Task: estimate the DFT (PBEsol) result for Ca2Ir2GaGe (P4mm).
Answer: density of states N(E) averaged over approximately EF ± 0.4 eV 0.446 states/eV per atom, isotropic shear modulus μ (Hill approximation) 47.10 GPa, polycrystalline Young's modulus (Hill) 116.8 GPa, c11 172.0 GPa, c12 50.72 GPa and c13 40.95 GPa

Task: estimate the hybrid DFT (HSE06) result for Cu3Se2 (P-421m).
Answer: maximum absolute site-projected moment within Se spheres 0.16 μB and maximum absolute site-projected moment within Cu spheres 0.15 μB